Computed values

[r²SCAN+U] NpMnO4 (Cmmm, orthorhombic): E_hull = 79 meV/atom, N(E_F) = 0.16 per eV per atom, Sommerfeld parameter γ from the bare DOS at E_F = 2.22 mJ/(mol K²), D_calc = 7.82 g cm⁻³, total DOS at the Fermi energy calculated with SOC = 0.15 per eV per atom